We ran r2SCAN with HSE06 band edges on a F-for-O substitution in monoclinic Ba$_3$Bi$_2$(PO$_4$)$_4$ in C2/c (8f position, fractional coordinates 0.07, 0.09, 0.05, synthesis conditions most favouring the defect) and found that its E$_{form}$ at the VBM (q = +1) is -2.52 eV, its E$_{form}$ at the VBM (q = 0) is 1.38 eV and its E$_{form}$ at the VBM (q = -1) is 5.67 eV. When FrCoS2 in Immm is calculated with r2SCAN+rVV10, the transport spin polarization is 5 %. We ran DFT (PBEsol) on tetragonal PdPt$_3$ in I4/mmm and found that its minimum optical phonon frequency ω$_{min}$ at the Γ point (imaginary modes negative) is 113.7 cm^-1, its phonon resistivity ρ$_{ph}$ perpendicular to c at T = 300 K is 10.10 μΩ cm, its phonon-limited resistivity along the c axis at 300 K is 13.38 μΩ cm, its electron-phonon coupling constant λ is 0.447 and its mean free path l$_e$ of conduction electrons at 300 K is 5.373 nm. We ran MEAM (force field) on D022 VNi3 in I4/mmm (+0.75% biaxial strain in the (001) plane) and found that its strain energy per atom is 1.414 meV/atom and its mean in-plane normal stress in the tension-positive convention is 2.445 GPa. We ran HSE06 hybrid DFT on rhombohedral Ca$_2$HgOsO$_6$ in R3 and found that its calculated band gap E$_g$ is 1.31 eV. When NiCuZn in I4mm is calculated with r2SCAN meta-GGA, the ε″ (interband, 3 eV) is 9.9 and the ε″ (interband, 5 eV) is 6.9. We ran r2SCAN meta-GGA on orthorhombic Ti$_2$Zn$_5$Ge in Pbam and found that its main component V$_{zz}$ of the EFG tensor at Ti is 0.61 ×10²¹ V/m², its EFG asymmetry (Ti) is 0.15, its magnitude of the Ti quadrupole coupling constant is 3.62 MHz, its frequency of the uppermost Ti NQR line is 0.774 MHz, its main component V$_{zz}$ of the EFG tensor at Ge is 16.0 ×10²¹ V/m² and its EFG asymmetry (Ge) is 0.14. We ran HSE06 hybrid DFT on monoclinic Be$_2$SnAs$_6$ in C2/m and found that its calculated E$_g$ (direct) is 0.52 eV. We ran r2SCAN+rVV10 on triclinic C$_{18}$H$_{18}$N$_6$O$_{12}$ in P$\bar{1}$ and found that its N 2p orbital occupancy per atom is 2.4 and its band center ε_2p − E$_{VBM}$ of occupied N states is -7.14 eV. When chalcopyrite MgSiAs$_2$ in I$\bar{4}$2d is calculated with r2SCAN + SOC, the a-axis Seebeck coefficient α$_a$ (undoped, T = 900 K) is -316 uV/K and the Seebeck coefficient along c at zero doping and T = 900 K is -254 uV/K. We ran HSE06 hybrid DFT on a Zn-for-Ga substitution in hexagonal GaN (remark: further charges may be stable) and found that its (1−/0) thermodynamic transition level above the valence band edge is 0.36 eV and its (1−/0) thermodynamic transition level below the conduction band edge is 2.83 eV. Experimentally, GaN (P63mc) has a defect level above the valence band of 1.02 eV (for Zn, acceptor, one of five Zn levels). Experimentally, GaN (wurtzite, P63mc) has a defect level above the valence band of 0.34 eV (for Zn, acceptor). When Cs4ZnP2 in R-3m (-0.8% biaxial strain in the (0001) plane) is calculated with r2SCAN meta-GGA, the minimum optical phonon frequency ω$_{min}$ at the Γ point (imaginary modes negative) is 33.91 cm^-1, the orientationally averaged electronic relative permittivity ε$_r$,∞ is 4.633 and the zero-frequency electronic refractive index (directional average) is 2.152. When the (0001) surface plane of hexagonal CaGaGe in P6$_3$/mmc (half a plane of Ca termination above Ge) is calculated with r2SCAN meta-GGA, the specific surface energy is 0.96 J/m2. When Na2LiGaAs2 in Cmce (at 300 K) is calculated with r2SCAN meta-GGA, the percentage ratio of third-order to harmonic forces under classical thermal sampling is 24, the percent 4-phonon contribution to τ⁻¹ of heat-carrying phonons is 11 and the coherences' conductivity κ$_C$ as a percentage of total lattice thermal conductivity is 9. When ErNiSi3 in Cmmm is calculated with r2SCAN meta-GGA, the bulk resistivity times mean free path along the axis where the product is largest is 47.3 ×10⁻¹⁶ Ω m². We ran r2SCAN meta-GGA on tetragonal YPt$_2$B$_2$C in I4/mmm and found that its real dielectric function ε$_1$(633 nm) is 4.7 and its ε$_2$ at 633 nm is 10. When orthorhombic Zr$_3$Se in Cmcm is calculated with HISS, the calculated band gap E$_g$ is 0.00 eV. When orthorhombic Rb$_2$AgBr$_3$Cl in Amm2 is calculated with r2SCAN+rVV10, the formation energy relative to the convex hull is 49 meV/atom, the atomisation energy per atom is 2.86 eV per atom and the ρ is 3.73 g cm⁻³. When hexagonal YAgIn in P6$_3$/mmc is calculated with r2SCAN meta-GGA, the In 5p orbital occupancy per atom is 2.6 and the band center ε_5p − E$_F$ of occupied In states is -2.10 eV. We ran r2SCAN meta-GGA on monoclinic La$_2$Co$_2$Al$_2$C in C2/m and found that its shortest Co–C bond length is 1.76 angstrom, its shortest Co–Al bond length is 2.40 angstrom and its shortest La–C bond length is 2.77 angstrom. When Nb3Cl7 in Cmce is calculated with r2SCAN meta-GGA, the average atomic basin volume of niobium from Bader analysis is 14.0 Å3 and the average atomic basin volume of chlorine from Bader analysis is 26.7 Å3. When orthorhombic ReIr$_5$ in Cmmm is calculated with r2SCAN meta-GGA, the largest Ir–ligand distance in the first coordination shell is 2.825 angstrom. When a K-for-Ba substitution in orthorhombic ordered Ba$_{0.5}$Ca$_{0.5}$O in Pnma is calculated with r2SCAN with HSE06 band edges (remark: further charges may be stable), the 0–0 transition energy for electron capture starting from charge state 0 is 3.49 eV, the reorganization energy for electron capture by the q = 0 defect is 0.78 eV, the average phonon energy ⟨ħω⟩ for electron trapping at a defect of charge 0 is 43 meV, the lower limit of the Huang-Rhys parameter for electron capture at q = 0 is 18.1, the classical electron capture barrier ΔE$_b$ (initial charge 0) is 2.37 eV and the peak emission energy E$_{em}$ for electron capture at charge 0 (if radiative) is 2.72 eV. We ran DFT (PBEsol) on Fe2Pd7 in Fmmm (spins ferromagnetic) and found that its net magnetic moment μ is 0.95 Bohr magnetons per atom.